Simulation summary

- CrTaSe4 [P2/m]: r2SCAN+rVV10 resistivity times mean free path along worst axis 950 ×10⁻¹⁶ Ω m²
- Ti8FeCu3 [P4/mmm]: r2SCAN resistivity times mean free path along worst axis 39.3 ×10⁻¹⁶ Ω m²
- lanthanum gallium germanide La3Ga2Ge3 [Cmcm, No. 63]: r2SCAN resistivity times mean free path along worst axis 37.0 ×10⁻¹⁶ Ω m²
- La-Mg-Zn-In compound LaMg2Zn2In2 [R-3m, No. 166]: r2SCAN resistivity times mean free path along worst axis 41.1 ×10⁻¹⁶ Ω m²
- Ba4AuGa [P4/mmm]: r2SCAN+rVV10 resistivity times mean free path along worst axis 110 ×10⁻¹⁶ Ω m², spin polarisation of current 6 %
- Cu3AsSeS3 [Cm, No. 8]: r2SCAN resistivity times mean free path along worst axis 219 ×10⁻¹⁶ Ω m²
- Sr-Ni-Ag compound Sr6NiAg [P-31c, No. 163]: r2SCAN resistivity times mean free path along worst axis 56.7 ×10⁻¹⁶ Ω m², spin polarisation of current -26 %
- Mn2RhAuN [P4/mmm]: r2SCAN resistivity times mean free path along worst axis 23.6 ×10⁻¹⁶ Ω m²
- Ni-Pd-Cu compound NiPdCu2 [Pmmn, No. 59]: r2SCAN resistivity times mean free path along worst axis 14.9 ×10⁻¹⁶ Ω m²
- Dy-Ni-Al compound DyNiAl2 [Cmcm, No. 63]: r2SCAN resistivity times mean free path along worst axis 25.9 ×10⁻¹⁶ Ω m²
- Mg-Co-Ga compound Mg8CoGa2 [C2/m, No. 12]: r2SCAN resistivity times mean free path along worst axis 24.7 ×10⁻¹⁶ Ω m²
- Ba6Si5N2 [Pmmn]: r2SCAN resistivity times mean free path along worst axis 788 ×10⁻¹⁶ Ω m²
- La-Rh-Zn compound La3Rh4Zn4 [Immm, No. 71]: r2SCAN resistivity times mean free path along worst axis 34.6 ×10⁻¹⁶ Ω m²
- Sc-Zr-Ru compound Sc2ZrRu [Immm, No. 71]: r2SCAN resistivity times mean free path along worst axis 17.4 ×10⁻¹⁶ Ω m²
- barium indium antimonide BaIn2Sb [P4mm, No. 99]: r2SCAN+rVV10 resistivity times mean free path along worst axis 342 ×10⁻¹⁶ Ω m²
- LaRu2Sb2 [P4/nmm]: r2SCAN resistivity times mean free path along worst axis 53.6 ×10⁻¹⁶ Ω m²